trigonal Ga$_{6}$TeSe$_{2}$S$_{3}$ [P3m1, no. 156], uniaxial strain ∥ [1$\bar{1}$00]: +1.5% by HSE06+D3 → volume 24.6 Å³ per atom